Calculated properties

Calculations on Hf2Sb in #139 with r²SCAN yield an electronic density of states near the Fermi level (within about 0.2 eV) of 0.790 states/eV per atom, a ⟨vF⟩ of 3.154 10⁵ m/s, a Drude plasma energy ħω_p averaged over directions of 3.574 eV, an in-plane Drude plasma frequency of 3.286 eV, an intraband plasma energy for polarisation parallel to the c axis of 4.090 eV and a bulk resistivity × MFP, directional mean of 14.83 10⁻¹⁶ Ω m².
Calculations on Si6V2W in #21 (-1% [001] uniaxial strain) with r2SCAN+SOC yield an electronic density of states near the Fermi level (within about 0.2 eV) of 0.394 states/eV per atom, an energy difference ΔE with respect to the unstrained lattice of 1.596 meV per atom and a uniaxial stress (tension positive) of -4.488 GPa.
With r²SCAN, we obtain for ScNi2Si2 in I4/mmm an electronic density of states near the Fermi level (within about 0.2 eV) of 0.648 states/eV per atom.
Calculations on a (10-10)-oriented slab of ordered YPt2In0.5Al0.5 (thickness: approx. 8 Å) with LDA (VWN) yield an electronic density of states near the Fermi level (within about 0.2 eV) of 0.484 states/eV per atom.
Calculations on C5Mo2Ta2Zr in #12 with WC yield an electronic density of states near the Fermi level (within about 0.2 eV) of 0.241 states/eV per atom.
With HSE06, we obtain for CoHfNiZr in #38 an electronic density of states near the Fermi level (within about 0.2 eV) of 0.619 states/eV per atom and a ⟨vF⟩ of 3.521 10⁵ m/s.
With r2SCAN+rVV10, we obtain for FeMoV6 in #123 an electronic density of states near the Fermi level (within about 0.2 eV) of 0.981 states/eV per atom.
Calculations on CoTi3 in #194 with optB88-vdW yield an electronic density of states near the Fermi level (within about 0.2 eV) of 1.619 states/eV per atom.
Calculations on the (001) surface of LaPd4Sn2 in P42/mnm (8.5 Å film) with r²SCAN yield an electronic density of states near the Fermi level (within about 0.2 eV) of 0.660 states/eV per atom.
Calculations on IrRhPd in P-3m1 with BEEF-vdW yield an electronic density of states near the Fermi level (within about 0.2 eV) of 1.317 states/eV per atom.
Calculations on Nb4Pt in #69 with r2SCAN+SOC yield an electronic density of states near the Fermi level (within about 0.2 eV) of 1.036 states/eV per atom.
Calculations on ordered Zn0.2Hg0.8Se0.4Te0.6 in #12 with OFR2 yield an electronic density of states near the Fermi level (within about 0.2 eV) of 0.483 states/eV per atom.